First-principles data

cubic SnBaO₃ by B3LYP => formation energy -2.28 eV/atom